r2SCAN meta-GGA predicts that BaPbLa2Ga2O8 in P-1 has a volume of the conventional unit cell of 429.0 Å³ and a number of atoms in the cell of 28. HSE06 hybrid DFT gives ZrMn6GaSi5 in P-6m2 (remark: doubtful) a volume of the conventional unit cell (13 atoms) of 199.4 Å³.